- orthorhombic Sr4RhTaO8 (space group Cmmm), excess electron self-trapped as a small polaron: r2SCAN meta-GGA trapping energy 0.29 eV, level below conduction band 1.17 eV, distortion energy 0.88 eV, hopping barrier 0.29 eV